First-principles data

Crystal  Symmetry  Case  Functional  Result  observed
LuB$_2$C$_2$  P4/mbm  -  r2SCAN  ρ$_{calc}$ 7.57 g/cm^3; formation energy with respect to competing phases 30 meV/atom; cohesive energy of the solid 6.87 eV/atom; electronic DOS g(E$_F$) 0.15 per eV per atom  -
Pt$_3$InAl$_2$  P6/mmm  -  r2SCAN  ρ$_{calc}$ 11.52 g/cm^3; formation energy with respect to competing phases 123 meV/atom; cohesive energy of the solid 5.26 eV/atom; electronic DOS g(E$_F$) 0.26 per eV per atom  -
rock-salt lutetium monotelluride  -  no spin  r2SCAN  ρ$_{calc}$ 9.21 g/cm^3; cohesive energy of the solid 4.53 eV/atom; electronic DOS g(E$_F$) 0.54 per eV per atom  -
Hf3Te2  I4/mmm  -  PBE  ρ$_{calc}$ 10.03 g/cm^3; formation energy with respect to competing phases -25 meV/atom; cohesive energy of the solid 5.41 eV/atom; electronic DOS g(E$_F$) 0.45 per eV per atom  -
GeSiO$_4$  R$\bar{3}$  -  r2SCAN  ρ$_{calc}$ 1.90 g/cm^3; formation energy with respect to competing phases 82 meV/atom; cohesive energy of the solid 5.66 eV/atom  -
Ni$_2$CoSe$_4$  Fd$\bar{3}$m  -  r2SCAN  ρ$_{calc}$ 6.44 g/cm^3; formation energy with respect to competing phases 24 meV/atom; cohesive energy of the solid 3.80 eV/atom; electronic DOS g(E$_F$) 0.39 per eV per atom  -
ScPtC  F-43m  -  r2SCAN  ρ$_{calc}$ 10.14 g/cm^3; formation energy with respect to competing phases 704 meV/atom; cohesive energy of the solid 5.95 eV/atom; electronic DOS g(E$_F$) 0.42 per eV per atom  -
BaTiO$_3$ (barium titanate)  I$\bar{4}$3m  -  r2SCAN  ρ$_{calc}$ 5.97 g/cm^3; formation energy with respect to competing phases -37 meV/atom; cohesive energy of the solid 6.45 eV/atom  BaTiO3 (tetragonal, P4mm): density 6.08 g/cm³ (293 K)
Si$_2$ON$_2$ (disilicon dinitride oxide)  P4$_2$/m  -  r2SCAN  ρ$_{calc}$ 2.46 g/cm^3; formation energy with respect to competing phases 78 meV/atom; cohesive energy of the solid 6.10 eV/atom  Si2ON2 (Cmc21): density 2.8 g/cm³ (theoretical (fully dense) density)
RbMnCl$_2$F  R3m  -  r2SCAN+rVV10  ρ$_{calc}$ 3.20 g/cm^3; formation energy with respect to competing phases 70 meV/atom; cohesive energy of the solid 3.83 eV/atom  -
Sr$_2$H$_2$(BH$_4$)I  Pmm2  -  r2SCAN  ρ$_{calc}$ 3.53 g/cm^3; formation energy with respect to competing phases 6 meV/atom; cohesive energy of the solid 3.24 eV/atom  -
Co$_2$Al$_2$Cr$_7$S$_{16}$  R3m  -  r2SCAN  ρ$_{calc}$ 3.63 g/cm^3; formation energy with respect to competing phases 18 meV/atom; cohesive energy of the solid 4.27 eV/atom  -
Mo2P3  P-6m2  -  r2SCAN  ρ$_{calc}$ 6.07 g/cm^3; formation energy with respect to competing phases 10 meV/atom; cohesive energy of the solid 4.89 eV/atom; electronic DOS g(E$_F$) 0.18 per eV per atom  -
NaCuF$_4$  I4/mcm  -  r2SCAN  ρ$_{calc}$ 3.75 g/cm^3; formation energy with respect to competing phases 21 meV/atom; cohesive energy of the solid 3.54 eV/atom  -
NaTlFe$_2$O$_6$  Pmn2$_1$  -  r2SCAN+U  ρ$_{calc}$ 6.82 g/cm^3; formation energy with respect to competing phases 113 meV/atom; electronic DOS g(E$_F$) 0.02 per eV per atom  -
ZrAlGe  Cmcm  -  r2SCAN  ρ$_{calc}$ 5.78 g/cm^3; formation energy with respect to competing phases 78 meV/atom; cohesive energy of the solid 4.95 eV/atom; electronic DOS g(E$_F$) 0.44 per eV per atom  -